Calculations on MnFe [P-6m2, #187] with PBEsol+DMFT yield a Sommerfeld coefficient of 7.718 mJ/(mol K²). With PBEsol+DMFT, we obtain for LaRh2Si2N [I4/mmm, #139] a Sommerfeld coefficient of 4.956 mJ/(mol K²). With PBEsol+DMFT, we obtain for B2 MoW [Pm-3m] a Sommerfeld coefficient of 2.968 mJ/(mol K²). Calculations on TiAuB [P-3m1] with PBEsol+DMFT yield a Sommerfeld coefficient of 2.904 mJ/(mol K²). With PBEsol+DMFT, we obtain for a (1 1 0)-oriented surface of Ti2FeCoSb2 [I-42d, #122] (4.1 Å thin film) a Sommerfeld coefficient of 42.192 mJ/(mol K²). With PBEsol+DMFT, we obtain for a (001) surface slab of Ru2Co3 (t_film ≈ 13 Å, surface ∥ parent {110}_cubic, outermost Ru → Cu) a Sommerfeld coefficient of 57.70 mJ/(mol K²). Calculations on MoP2 [C2/m] (at 12 GPa) with PBEsol+DMFT yield a Sommerfeld coefficient of 1.443 mJ/(mol K²). Calculations on CoAuSn6 [R-3, #148] with PBEsol+DMFT yield a Sommerfeld coefficient of 10.448 mJ/(mol K²). With PBEsol+DMFT, we obtain for Zr2TiSn [P4/mmm, #123] a Sommerfeld coefficient of 12.868 mJ/(mol K²). With PBEsol+DMFT, we obtain for Co2AgCuAl6 [P3m1, #156] (under an applied pressure of 12 GPa) a Sommerfeld coefficient of 9.28 mJ/(mol K²). Calculations on CoPd4In3 [P2/m, #10] (biaxially strained by +1.6% in the (001) plane) with PBEsol+DMFT yield a Sommerfeld coefficient of 87.84 mJ/(mol K²). Calculations on CrPtNi6 [P4/mmm, #123] with PBEsol+DMFT yield a Sommerfeld coefficient of 56.128 mJ/(mol K²).